Simulation summary

NbBO4 in I41/amd by r²SCAN+rVV10 → volume of the unit cell 211.9 Å³, number of formula units Z 4